Calculated properties

r2SCAN + spin-orbit coupling gives holes in TbAgPb (space group P63mc) (remark: The undoped crystal's own electrons and holes change the coefficient by 10 μV/K or more up to 10²⁰ per cm³ at 300 K, up to 10²⁰ at 600 K and up to 10²¹ at 900 K, and the second set's often at heavier doping and lower temperature too. Those values, of which some even have their sign reversed, hang on the overlap, and on giving electrons and holes the same relaxation time. r2SCAN can close a real gap. In the DFT code and without spin-orbit coupling, HSE06 gives these bands no gap) a maximum PF/τ at 300 K of 0.60 ×10¹⁰ W/(m K² s), a maximum PF/τ at 600 K of 2.2 ×10¹⁰ W/(m K² s) and a maximum PF/τ at 900 K of 3.6 ×10¹⁰ W/(m K² s).
r²SCAN gives Rb₃K₄AgF₈ (rubidium potassium silver fluoride) (space group C2/m) a ⟨V_Bader⟩(Rb) of 24.7 Å^3, a ⟨V_Bader⟩(K) of 19.5 Å^3, a ⟨V_Bader⟩(Ag) of 22.7 Å^3 and a ⟨V_Bader⟩(F) of 17.2 Å^3.
SCAN+rVV10 predicts that ZrSn₂TiTe₈ (zirconium tin titanium telluride) (space group C2/m) (remark: doubtful: it includes the strain energy of another functional's geometry) has an E_mix (ref. Zr₃TiTe₈ and Sn₃TiTe₈, both R3̄m) of 9.028 meV/atom.
r²SCAN gives AgBS2 (space group I-42d) a calculated electronic band gap of 2.35 eV.
HSE gives Fe on Sc's site in thortveitite-type Sc2Ge2O7 (space group C2/m) (remark: further charges may be stable; The perfect crystal gains by a distortion that a defect or a carrier set off in another calculation, so it is probably unstable at 0 K, and these numbers are for the undistorted form) a transition level (3+/+) above E_v of 0.43 eV, a transition level (3+/+) below E_c of 5.90 eV, a donor level (+/0) above E_v of 0.65 eV, a donor ionization energy (+/0) of 5.68 eV, an acceptor ionization energy (0/−) of 3.58 eV and an acceptor level (0/−) below E_c of 2.75 eV.
r²SCAN gives Ti₃Te (titanium telluride) (space group Pm3̄m) a maximum local spin magnetic moment μ_spin within a sphere of 0.46 μB.
r2SCAN with HSE06 band edges predicts that an aluminum-on-carbon substitution (Al_C) in 27R-carborundum (space group R3m) (under growth conditions most conducive to the defect, on the 3a site at (0, 0, 0.03)) has a ΔE_f(q = +3) with the Fermi energy at the VBM of 3.98 eV, a ΔE_f(q = +2) with the Fermi energy at the VBM of 4.96 eV, a ΔE_f(q = +1) with the Fermi energy at the VBM of 5.91 eV and a ΔE_f(q = -1) with the Fermi energy at the VBM of 9.63 eV.
HSE06 + spin-orbit coupling predicts that electrons in Ca₄PNSe (space group Cmcm) has a S at carrier concentration 1e+18 cm⁻³ and T = 300 K of -386 uV/K, a S at carrier concentration 1e+19 cm⁻³ and T = 300 K of -197 uV/K and a S at carrier concentration 1e+20 cm⁻³ and T = 300 K of -63 uV/K.
r2SCAN + spin-orbit coupling predicts that the V-Cr-Pt compound V₃CrPt₁₂ (space group P4/mmm) has an orbital magnetic moment of chromium with spins along c of 0.073 μB and an orbital moment per Cr atom (M ∥ a) of 0.074 μB.
HSE predicts that the (1 1 0) surface of Ga₄As₃P (space group P4̄3m) (top layer Ga₂As₂, then Ga₂AsP, from the bulk band edges) has a surface electron affinity χ of 3.71 eV.
r²SCAN predicts that the Ru-Cu-Zn compound RuCuZn₆ (space group Cmmm) (remark: metallic, and in good metals electrons carry most of the heat) has a Pugh's ratio B/G of 2.89, a longitudinal sound velocity of 4.69 km s⁻¹, a S-wave velocity V_S of 2.28 km s⁻¹, an average sound velocity of 2.56 km s⁻¹, a θ_Debye of 321 K and a minimum lattice thermal conductivity of 0.91 W m⁻¹ K⁻¹.
r²SCAN gives the Y-Pd-Al compound Y₂Pd₃Al₅ (space group Cmc2₁) a ⟨V_Bader⟩(Y) of 15.3 Å^3, a ⟨V_Bader⟩(Pd) of 30.2 Å^3 and a ⟨V_Bader⟩(Al) of 12.0 Å^3.
r2SCAN+rVV10 gives Cs₂CoS₂ (cesium cobalt sulfide) (space group Ibam) (300 K) a cubic anharmonic force as a percentage of the harmonic force at classical thermal displacements of 26, a percentage contribution of four-phonon processes to the scattering of heat-carrying phonons of 11 and a coherence contribution to lattice thermal conductivity in percent of 8.
r2SCAN+rVV10 predicts that BiCdSe2I (space group C2/m) has an elastic tensor component C44 of 16.0 GPa, an elastic tensor component C55 of 19.0 GPa, an elastic tensor component C66 of 25.7 GPa, an elastic tensor component C15 of 3.2 GPa, an elastic tensor component C25 of 3.5 GPa and an elastic tensor component C35 of -2.7 GPa.
r2SCAN+rVV10 predicts that Fe2Ni9Pb (space group P4/mmm) has a magnetic moment of 0.96 μB per atom.
r²SCAN gives K₂ZnCl₂F₂ (space group I4/mmm) a magnitude of the Zn quadrupole coupling constant of 9.85 MHz, a maximum zinc nuclear quadrupole resonance (NQR) frequency of 2.95 MHz, an electric field gradient V_zz at Cl of 8.93 ×10²¹ V/m², a Cl quadrupolar asymmetry parameter η_Q of 0.00, a magnitude of the Cl quadrupole coupling constant of 17.6 MHz and a maximum chlorine nuclear quadrupole resonance (NQR) frequency of 8.82 MHz.
r²SCAN gives Zr₆O (zirconium oxide) (space group P3̄1m) a T_c (μ* = 0.10) of 0.71 K and a T_c (μ* = 0.16) of 0.00 K.
r²SCAN predicts that the Ti-Ta-Ni-Pd compound TiTaNiPd (space group P4mm) has an ε′(633 nm) of -0.18 and an imaginary part of the dielectric constant at a wavelength of 633 nm of 30.
optPBE-vdW gives Ce2CuAgO2S2 (space group P21/m) a maximum local spin moment of 0.762 μB.
r2SCAN+rVV10 predicts that orthorhombic LaYO₃ (100) on tetragonal AgAlS₂ (101) has an interfacial work of separation of 1.60 J/m2, a d_min (film–substrate) of 1.73 angstrom and an interface dipole of -2.00 eV.
r2SCAN+rVV10 gives C₂₀H₁₂Cd₃N₂O₁₂ (space group P1̄) an n-type DOS effective mass of 3.6 m0, a CB effective density of states at 300 K of 1.7e+20 per cm³, an energy separation to the next conduction band of 0.18 eV, an effective mass of holes of 5.9 m0, a valence-band density-of-states effective mass of 7.8 m0 and a valence-band effective DOS at 300 K of 5.5e+20 per cm³.
r2SCAN with HSE06 band edges gives an arsenic-on-tin substitution (As_Sn) in Heusler Ru₂TiSn (defect formation energy minimized over growth conditions) (remark: further charges may be stable) a ΔE_f(q = +1) with the Fermi energy at the VBM of 0.34 eV and a ΔE_f(q = 0) with the Fermi energy at the VBM of 1.01 eV.
AMSET (on r2SCAN's bands) gives MgZnTe2 (space group I-42d) (wavelength: 455, thickness: 2000, diameter: 80, bias: 5, gap: HSE06, bands: semilocal) a μ_e in the photodiode of 329.5 cm2/V·s and a mobility μ_p of holes in the photodiode material of 39.3 cm2/V·s.
GGA-PBEsol gives CsInI₂ (cesium indium iodide) (space group R3̄m) a static dielectric constant κ of 12.2.
r2SCAN+U predicts that ZnMn₃O₆ (zinc manganese oxide) (space group P2₁/c) has a Néel temperature T_N of 97 K, a magnetic transition temperature (MFA) of 162 K, a paramagnetic Curie–Weiss temperature of 25 K, a width of the magnon spectrum of 42 meV, a maximum spin wave speed c_max of 4.3 km s⁻¹ and a minimum spin-wave velocity of 2.3 km s⁻¹.
r²SCAN predicts that the La-Zn-Bi compound La₆Zn₅Bi (space group Cmmm) has a lightness (L*) of 82, a CIELAB a* of -3, a b* coordinate in CIELAB colour space of 10 and a CIE 1976 a,b chroma of 10.
r2SCAN+rVV10 gives K₂CaCd₂S₄ (potassium calcium cadmium sulfide) (space group C2/m) a calculated minimum direct band gap of 2.10 eV.
r²SCAN predicts that the Hf-Ga-Sn compound HfGaSn (space group Cmcm) has a NN Ga–Ga separation of 2.57 angstrom, a NN Sn–Sn separation of 2.87 angstrom and a Hf–Ga nearest-neighbor distance of 2.92 angstrom.
r2SCAN+rVV10 predicts that amorphous silicon boron oxynitride (B/(Si+B) = 0.25, N/(N+O) = 0.51) (remark: a learned potential made the glass) has a c_v (harmonic, 100 K) of 0.208 J g⁻¹ K⁻¹, a c_v (harmonic, 150 K) of 0.362 J g⁻¹ K⁻¹, a c_v (harmonic, 200 K) of 0.503 J g⁻¹ K⁻¹, a c_v (harmonic, 250 K) of 0.627 J g⁻¹ K⁻¹, a c_v (harmonic, 300 K) of 0.734 J g⁻¹ K⁻¹ and a c_v (harmonic, 400 K) of 0.900 J g⁻¹ K⁻¹.
r2SCAN+U gives CaAgCu2Cl6 (space group P-1) an average Ag Bader charge of 0.67 e, an average Ca Bader charge of 1.60 e, an average Cu Bader charge of 0.81 e and an average Cl Bader charge of -0.65 e.
HSE predicts that Cs₂SrI₄ (cesium strontium iodide) (space group I4/mmm) has a calculated minimum direct band gap of 4.78 eV.
Boltzmann equation in r2SCAN gives scheelite gadolinium orthovanadate (remark: without scattering by spins) a max/min LTC anisotropy at 300 K (DFT-r2SCAN + BTE) of 1.19, a r2SCAN BTE phonon thermal conductivity κ_ph in the direction of poorest heat conduction at 300 K of 5.66 W m⁻¹ K⁻¹ and a lattice thermal conductivity (κ_xx + κ_yy + κ_zz)/3 at 300 K (r2SCAN, BTE) of 6.37 W m⁻¹ K⁻¹. Experimentally, GdVO4 (zircon, I41/amd) has a thermal conductivity of 9.9 W/(m K) (single crystal, along a, 300 K, undoped).